We ran r²SCAN+rVV10 on Bi3Ba2 [Immm, No. 71] and found that its color coordinate L* is 77, its a* value is 1, its CIE 1976 b* coordinate is 2 and its CIELAB chroma C* is 2.
When Th2N2S [P-3m1, No. 164] is calculated with r2SCAN, the volume per atom is 19 Å³/atom.
We ran r2SCAN on the AlZnPS (11-20) surface [R3m, No. 160] (terminated by AlZnPS over AlZnPS) and found that its energy separation of unfilled surface states below the conduction-band bottom is 0.29 eV and its tensile surface stress τ averaged over in-plane directions is 0.4 N/m.
We ran phonons at Γ and the response to a field (r²SCAN+rVV10) on Cu2CdGeTeS3 [Cm] and found that its zero-frequency dielectric constant ε(0) given to AMSET is 12.2 and its effective energy of the polar optical phonons is 27 meV.
We ran r2SCAN on the ZnNi3La3 (0 0 1) surface [Cmcm, No. 63] (terminated by La over Ni) and found that its vacuum work function is 2.4 eV.
We ran r²SCAN+rVV10 on RhGeS3 [P21/m, No. 11] (remark: metallic, and in good metals electrons carry most of the heat) and found that its B/G is 1.87, its longitudinal wave speed c_L is 4.17 km s⁻¹, its transverse acoustic velocity is 2.33 km s⁻¹, its average sound velocity is 2.59 km s⁻¹, its θ_Debye is 292 K and its κ_min is 0.71 W m-1 K-1.
We ran r²SCAN+D4 on LaAl [Cmcm] and found that its formation energy from the elements is -0.5 eV per atom.
We ran r2SCAN on VNbO5 [Pnma, No. 62] and found that its shear modulus G is 31 GPa and its Young's modulus E is 79 GPa.